First-principles data

Within r²SCAN, RhRbIO₆ (space group P312) is found to have an EFG tensor eigenvalue Vzz for I of 9.47 ×10²¹ V/m², an EFG asymmetry parameter η at the I site of 0.09, a magnitude of CQ(I) of 158 MHz, a highest ν_NQR(I) of 47.2 MHz, an EFG tensor eigenvalue Vzz for O of -13.5 ×10²¹ V/m² and an EFG asymmetry parameter η at the O site of 0.95.

Sn₂AsSe (space group I4₁/amd) was studied in r²SCAN+rVV10, where its EFG tensor eigenvalue Vzz for Sn equals -9.34 ×10²¹ V/m², its EFG asymmetry parameter η at the Sn site equals 0.53, its EFG tensor eigenvalue Vzz for As equals -6.03 ×10²¹ V/m², its EFG asymmetry parameter η at the As site equals 0.00, its magnitude of CQ(As) equals 45.3 MHz and its highest ν_NQR(As) equals 22.7 MHz.